Computed values

Q: What does r²SCAN+rVV10 with HSE06 band edges give for P42/mnm MnO2(100) on C2/m Al2O3(100)?
A: The valence offset (film less substrate) is 0.28 eV and the conduction offset (film less substrate) is -4.59 eV.

Q: What does r²SCAN+rVV10 with HSE06 band edges give for I41/amd In2S3(001) on Fm-3m NaCl(100)?
A: The valence offset (film less substrate) is 1.77 eV and the conduction offset (film less substrate) is -2.98 eV.

Task: estimate the r²SCAN+rVV10 result for I-42d CdSnP2(110) on P-4m2 AlGaAs2(100) [zincblende (110)] (remark: not checked against measurements).
Answer: valence offset (film less substrate) -0.07 eV and conduction offset (film less substrate) -0.61 eV

Q: What does r²SCAN+rVV10 with HSE06 band edges give for Fm3̄m CeO₂(111) with a P6₃mc ZnO(0001)A overlayer?
A: The valence offset (film less substrate) is 0.46 eV and the conduction offset (film less substrate) is -0.50 eV.

Q: What does r²SCAN+rVV10 with HSE06 band edges give for Fm-3m BaF2(110) on Pnnm CaBr2(110)?
A: The valence offset (film less substrate) is -2.50 eV and the conduction offset (film less substrate) is 0.448 eV.

Q: What does r²SCAN+rVV10 with HSE06 band edges give for Fm3̄m NaCl(100) with a Fm3̄m CaF₂(111) overlayer?
A: The valence offset (film less substrate) is -2.44 eV and the conduction offset (film less substrate) is 0.366 eV.

Q: What does r²SCAN+rVV10 with HSE06 band edges give for F4̄3m GaSb(110) with a Fm3̄m PbF₂(110) overlayer?
A: The valence offset (film less substrate) is -3.78 eV and the conduction offset (film less substrate) is 1.03 eV.

Q: What does r²SCAN+rVV10 with HSE06 band edges give for Pnma SrHfO₃(010) with a C2/m BiS₂(101̄) overlayer?
A: The valence offset (film less substrate) is 1.96 eV.

Task: estimate the r²SCAN+rVV10 with HSE06 band edges result for F-43m BAs(110) on Pnma CaSnO3(001).
Answer: valence offset (film less substrate) 4.22 eV and conduction offset (film less substrate) 1.77 eV

Task: estimate the r²SCAN+rVV10 with HSE06 band edges result for Pnma BiCuS₂(100) with a R3m InSe(0001) overlayer.
Answer: valence offset (film less substrate) -0.76 eV

Task: estimate the r²SCAN+rVV10 with HSE06 band edges result for Immm CsS(010) on Fd-3m Si(111).
Answer: valence offset (film less substrate) -0.983 eV and conduction offset (film less substrate) 0.604 eV

Q: What does r²SCAN+rVV10 give for Fd3̄m Si(110) with a F4̄3m BeTe(110) overlayer?
A: The valence offset (film less substrate) is -0.30 eV.

Q: What does r²SCAN+rVV10 with HSE06 band edges give for P-4m2 AlGaAs2(100) [zincblende (110)] on Fdd2 Au2O3(110)?
A: The valence offset (film less substrate) is 0.827 eV.

Task: estimate the r²SCAN+rVV10 with HSE06 band edges result for C2/m In₂Ge₂O₇(010) with a Fm3̄m LiCl(100) overlayer.
Answer: valence offset (film less substrate) 0.633 eV and conduction offset (film less substrate) 4.65 eV

Task: estimate the r²SCAN+rVV10 with HSE06 band edges result for Pm3̄m BaSnO₃(100) with an I4₁/amd YPO₄(110) overlayer.
Answer: valence offset (film less substrate) -1.13 eV and conduction offset (film less substrate) 4.16 eV

Task: estimate the r²SCAN+rVV10 with HSE06 band edges result for R3̄c CaCO₃(101̄4) with a R3̄c NaNO₃(101̄4) overlayer.
Answer: valence offset (film less substrate) -0.776 eV and conduction offset (film less substrate) -2.78 eV